Simulation summary

Q: What does DFT-PBE give for BaMgF4 in P4/mmm?
A: The volume of the unit cell (6 atoms) is 90.01 Å³ and the volume per atom is 15.00 Å³.

Q: What does DFT (r2SCAN) give for Ge2Sn4Se5Te in P3m1?
A: The volume of the unit cell is 327.6 Å³ and the number of formula units Z is 1.

Task: estimate the DFT (LDA) result for Ta2NbC3 in Immm.
Answer: volume of the unit cell (12 atoms) 129.6 Å³

Q: What does DFT-PBEsol give for ScIn3Ga2N6 in Cm?
A: The volume of the unit cell (24 atoms) is 332.6 Å³ and the volume per atom is 13.86 Å³.

Task: estimate the DFT-PBEsol result for rhombohedral ZrTi₂B₆ in R-3m, no. 166.
Answer: volume of the unit cell (hexagonal axes, Z = 3) 243.4 Å³

Q: What does DFT-PBEsol give for tetragonal Ti₂MnIn in P4/mmm, no. 123?
A: The volume of the unit cell (4 atoms) is 62.58 Å³.

Task: estimate the DFT-PBE result for monoclinic Ba₆BiB₃S₁₂ in P2₁/c, no. 14.
Answer: volume of the unit cell (Z = 4) 2321 Å³

Q: What does rigid-ion Morse (force field) give for tetragonal ordered SrTi₀.₅Zr₀.₅O₃ in P4/mmm, no. 123?
A: The volume of the unit cell (10 atoms) is 132.1 Å³.

Q: What does PET-OMAD-S (machine-learned potential) give for In2NAs in R3m?
A: The volume of the unit cell (hexagonal axes, 12 atoms) is 255.9 Å³ and the volume per atom is 21.33 Å³.

Task: estimate the PET-OMAD-S (machine-learned potential) result for orthorhombic Al₂Ga₃N₅ in Imm2, no. 44.
Answer: volume of the unit cell 220.4 Å³, number of formula units Z 2 and volume per atom 11.02 Å³

Task: estimate the DFT (r2SCAN) result for hexagonal Nb₂AlB₆ in P6/mmm, no. 191.
Answer: volume of the unit cell 81.18 Å³ and number of atoms in the cell 9

Task: estimate the DFT-PBEsol result for tetragonal CaPdCuGe₂ in I-4m2, no. 119.
Answer: volume of the unit cell (Z = 2) 177.5 Å³

Q: What does DFT (r2SCAN) give for tetragonal TaIr in P4/mmm, no. 123?
A: The volume of the unit cell (2 atoms) is 31.79 Å³ and the volume per atom is 15.89 Å³.

Q: What does PET-MAD-S 1.6 (machine-learned potential) give for MnP-type PdGe in Pnma?
A: The volume of the unit cell is 129.7 Å³ and the number of formula units Z is 4.

Task: estimate the GFN1-xTB (tight binding) result for Ge3Si2 in R3m.
Answer: volume of the unit cell (hexagonal axes, 30 atoms) 700.0 Å³

Task: estimate the HSE06+D3 result for Mn16O48AtCl15 in Pm.
Answer: volume of the unit cell 1428 Å³, number of formula units Z 1 and volume per atom 17.85 Å³

Q: What does hybrid DFT (HSE06) give for KLi2PS4 in I-42m?
A: The volume of the unit cell is 344.8 Å³ and the number of formula units Z is 2.

Q: What does PBE+D3(BJ) give for trigonal HfSnS₂Te₂ in P3m1, no. 156?
A: The volume of the unit cell (Z = 1) is 158.0 Å³.

Q: What does DFT-PBE give for hexagonal In₂AgCu in P-6m2, no. 187?
A: The volume of the unit cell is 79.61 Å³, the number of atoms in the cell is 4 and the volume per atom is 19.90 Å³.

Q: What does PET-OMAD-S+D3(BJ) (machine-learned potential) give for trigonal Cd₃Hg₃S₃TeSe₂ in P31m, no. 157?
A: The volume of the unit cell (12 atoms) is 320.4 Å³ and the volume per atom is 26.70 Å³.

Task: estimate the DFT (r2SCAN) result for hexagonal Ti₂Ta₃Ru in P6₃/mmc, no. 194.
Answer: volume of the unit cell 213.8 Å³, number of formula units Z 2 and volume per atom 17.82 Å³

Q: What does DFT (LDA) give for orthorhombic BaCa₅HfO₈ in Immm, no. 71?
A: The volume of the unit cell is 445.1 Å³ and the number of atoms in the cell is 30.

Task: estimate the r2SCAN+D3 result for trigonal Bi₄GeTe₇ in P-3m1, no. 164.
Answer: volume of the unit cell 402.1 Å³ and number of atoms in the cell 12

Task: estimate the r2SCANh result for cubic NaCaSb in F-43m, no. 216.
Answer: volume of the unit cell 398.9 Å³ and number of atoms in the cell 12

Task: estimate the PET-MAD-S 1.6 (machine-learned potential) result for cabriite (Pd₂CuSn).
Answer: volume of the unit cell 247.9 Å³, number of formula units Z 4 and volume per atom 15.49 Å³

Q: What does PET-MAD-S 1.6 (machine-learned potential) give for monoclinic Pb₆SSeTe₄ in Cm, no. 8?
A: The volume of the unit cell is 789.2 Å³ and the number of atoms in the cell is 24.

Q: What does DFT (r2SCAN) give for monoclinic PdIn in C2/m, no. 12?
A: The volume of the unit cell (20 atoms) is 373.5 Å³.

Q: What does r2SCAN+rVV10 give for tetragonal HgZnGeSe₄ in I-4, no. 82?
A: The volume of the unit cell (14 atoms) is 351.0 Å³.

Task: estimate the DFT (r2SCAN) result for orthorhombic Ti₅SiAs₂ in Fmmm, no. 69.
Answer: volume of the unit cell (64 atoms) 995.8 Å³ and volume per atom 15.56 Å³

Q: What does r2SCAN+rVV10 give for tetragonal GaSn₂Bi in I-42d, no. 122?
A: The volume of the unit cell is 532.3 Å³ and the number of atoms in the cell is 16.

Q: What does DFT (r2SCAN) give for Ca2Sc2Sb2P in I4/mmm?
A: The volume of the unit cell (14 atoms) is 382.5 Å³.

Q: What does DFT (r2SCAN) give for orthorhombic LaNi₄Rh in Cmmm, no. 65?
A: The volume of the unit cell is 175.9 Å³ and the number of atoms in the cell is 12.